First-principles data

Formula, Symmetry, System, Theory, Remark, Result, measured
CdSiAsP, "I212121, #24", "C incorporated on the P sublattice, at the allowed chemical potentials that minimize its formation energy", r2SCAN with HSE06 band edges, -, ΔH_f (E_F = E_VBM + E_g/2) 2.03 eV, -
melt-quenched amorphous Hf0.57Al0.43OxNy (N/(N+O) = 0.18), -, -, r2SCAN+rVV10, a learned potential made the glass, harmonic phonon specific heat at 500 K 0.410 J/g·K; harmonic phonon specific heat at 600 K 0.427 J/g·K, -
UIn2I4Cl2, "C2/m, #12", -, r2SCAN+rVV10, -, volume per atom 37.6 A^3/atom, -
ZnCoGeO4, P4122, -, r2SCAN+U, -, B/G ratio 2.39; v_l 6.99 km s⁻¹; v_t 3.63 km s⁻¹; average sound speed v_avg 4.06 km s⁻¹; Debye temperature θ_D 554 K; amorphous limit of the lattice thermal conductivity 1.7 W/(m·K), -
Zr4MgO9, "C2/m, #12", calculated at 300 K, r2SCAN meta-GGA, -, 100 × F_cubic/F_harmonic at classical thermal displacements 13; Γ_4ph as a percentage of Γ_total for heat-carrying phonons 5; percentage of κ_lat carried by phonon coherences 12, -
"melt-quenched amorphous ZnO-Al2O3-SiO2-SnO2 (19.8 mol% SiO2, 9.9 mol% Al2O3 and 7.7 mol% SnO2, balance ZnO)", -, -, r2SCAN+rVV10, a learned potential made the glass, ε_∞ 3.41; static dielectric constant (electronic + ionic) 10.7, -
Sr4SbAs2, "I-42d, #122", -, r2SCAN+rVV10, -, L* 57; CIE 1976 a* coordinate -3; CIELAB b* -17; chroma C* 17, -
Pd12Zr3Sc, "P4/mmm, #123", "In incorporated on the Pd sublattice (site 4 of 5), 1 in every 24 substituted", optPBE-vdW, -, D(E) averaged from about 0.4 eV below to about 0.4 eV above E_F 0.504 states/eV per atom, -
MnSrCl4, "P2/c, #13", -, r2SCAN+U+rVV10, -, K_0 39 GPa, -
zinc blende GaAs, -, "Mo_i diffusion, q = 0", r2SCAN meta-GGA, "If the spin changes on the way, to 4 unpaired electrons, the barrier in r2SCAN could be as low as 1.26 eV; If the spin changes on the way, to 4 unpaired electrons, the barrier in HSE06 could be as low as 1.27 eV; If the spin changes on the way, to 2 unpaired electrons, the barrier in r2SCAN in the smaller cell could be as low as 1.69 eV", migration barrier for 3D percolation 2.06 eV, -
MgPdAuZn, F-43m, -, r2SCAN meta-GGA, -, K_0 122 GPa, -
Ta5As4, "I4/m, #87", "(1 0 0)-oriented surface, As termination above Ta", r2SCAN meta-GGA, -, work function φ 3.81 eV, -
Ga2SnI6, R3, -, r2SCAN+rVV10 shifted to the HSE06 gap, -, calculated blueshift of the absorption onset from the bandgap 0.09 eV; direct absorption onset at α = 10 μm⁻¹ 3.01 eV; absorption coefficient at 589 nm from direct transitions 0.00 per μm; ideal solar cell efficiency for a 0.5 μm thick absorber with direct absorption only 8.1 %, -
SnMgTeO6, "P-31c, #163", -, r2SCAN meta-GGA, -, vibrational free energy at 50 K 77 meV/atom; vibrational free energy at 100 K 76 meV/atom; vibrational free energy at 200 K 70 meV/atom; vibrational free energy at 298 K 58 meV/atom; vibrational free energy at 600 K -15 meV/atom; vibrational free energy at 1000 K -164 meV/atom, -
GaFr3O3, "C2/m, #12", -, r2SCAN+rVV10, -, calculated electronic band gap 2.72 eV, -
Pt5Ru, "P4/mmm, #123", Mössbauer signal from 99Ru nuclei, r2SCAN meta-GGA, -, Ru Mössbauer isomer shift with respect to ruthenium metal -0.24 mm/s; Ru quadrupole coupling constant -0.11 mm/s; electric field gradient V_zz at Ru -1.45 ×10²¹ V/m²; η of the EFG at Ru 0.00, -
orthorhombic ZnGeN2, "Pna21, #33", structure from r2SCAN relaxation, LAK, -, calculated electronic band gap 2.63 eV, band gap 3.2 eV
C2H10N2O12S4Zn3, "C2/c, #15", -, r2SCAN+rVV10, -, E_hull 151 meV/atom; cohesive energy E_c 4.01 eV atom⁻¹; density 2.78 g/cm3, -
Pt7TiSi2, "I4/mmm, #139", -, r2SCAN meta-GGA, -, electric field gradient V_zz at Ti -0.37 ×10²¹ V/m²; η of the EFG at Ti 0.00; abs(C_Q) for Ti 2.24 MHz; Ti NQR frequency ν_NQR (highest line) 0.480 MHz; η of the EFG at Si 0.00, -
NbHf2O2N3, "Cmcm, #63", -, HSE06 hybrid DFT, -, volume per atom 13.4 A^3/atom, -
amorphous Si39Hf36Al25 oxide, -, -, r2SCAN+rVV10, a learned potential made the glass, harmonic phonon specific heat at 100 K 0.161 J/g·K; harmonic phonon specific heat at 150 K 0.249 J/g·K; harmonic phonon specific heat at 200 K 0.321 J/g·K; harmonic phonon specific heat at 250 K 0.379 J/g·K; harmonic phonon specific heat at 300 K 0.425 J/g·K; harmonic phonon specific heat at 400 K 0.491 J/g·K, -
MnAc2O2Se2, "P-4m2, #115", -, r2SCAN meta-GGA, -, magnetic moment 0.00 μB per atom, -
RaSc8As4Se6, P2/m, -, r2SCAN meta-GGA, -, density 4.97 g/cm3; energy relative to the most stable decomposition products 29 meV/atom; cohesive energy E_c 5.00 eV atom⁻¹; electronic DOS g(E_F) 0.28 per eV per atom, -
TcTlKBr6, "P-31c, #163", -, r2SCAN+rVV10, -, abs(C_Q) for Br 252 MHz; Br NQR frequency ν_NQR (highest line) 127 MHz, -